According to r²SCAN, amorphous In39Zn36Sn25 oxide (remark: a learned potential made the glass) has an εs of 16.2.
According to r²SCAN, amorphous 77ZnO-23ZrO₂ (mol%) (remark: a learned potential made the glass) has an εs of 15.7.
At the r²SCAN level, a-Sb₂₆In₁₇Te₃₀Se₂₇ (remark: a learned potential made the glass) shows an εs of 28.1.